DFT results

cubic Cu2CoO4 (Fd-3m, #227) by r2SCAN+U -> unit cell volume 562.2 Å³, number of formula units Z 8
Mg2Pd9Pb (I4mm) by r²SCAN -> volume of the conventional unit cell (Z = 2) 378.2 Å³
Ta (Im-3m) by LDA -> cell volume V 34.29 Å³, number of atoms in the cell 2
monoclinic CoP4O12 (C2/c, #15) by r2SCAN+U -> cell volume V 829.6 Å³, number of formula units Z 4, volume per atom 12.20 Å³
orthorhombic Ti5C4N (Immm, #71) by PBEsol -> volume of the unit cell (Z = 2) 195.5 Å³
trigonal WMo7N8 (P3m1, #156) by MACE-MPA-0 (machine-learned potential) -> unit cell volume 159.0 Å³, number of formula units Z 1
inverse spinel dicadmium stannate (Imma, #74) by SevenNet-0 (machine-learned potential) -> cell volume V 411.1 Å³, number of atoms in the cell 28
trigonal VMn2 (P-3m1, #164) by PBEsol -> unit cell volume 33.83 Å³, number of formula units Z 1
CoSi2 (P4/mmm) by PBEsol -> unit cell volume 36.94 Å³, number of atoms in the cell 3, volume per atom 12.31 Å³
cubic NbV4Rh (F-43m, #216) by PET-MAD-S 1.6 (machine-learned potential) -> conventional cell volume 338.5 Å³, number of formula units Z 4
trigonal In3Al2GaN6 (P31m, #157) by PBEsol -> cell volume 156.7 Å³, number of atoms in the cell 12
La2Al3Ge (Pmm2) by PBEsol -> unit-cell volume (6 atoms) 142.4 Å³, volume per atom 23.74 Å³
orthorhombic Ba2SrHf3O9 (Cmmm, #65) by PBEsol -> conventional cell volume (30 atoms) 422.5 Å³, volume per atom 14.08 Å³
hexagonal Ta3GaC2 (P63/mmc, #194) by r²SCAN -> conventional cell volume (Z = 2) 157.8 Å³, volume per atom 13.15 Å³
In2Ga3NAs4 (R3m) by SOGGA -> cell volume V (hexagonal axes) 657.9 Å³, number of formula units Z 3
cubic perovskite caesium calcium chloride (Pm-3m, #221) by PBE -> conventional cell volume 163.2 Å³, number of atoms in the cell 5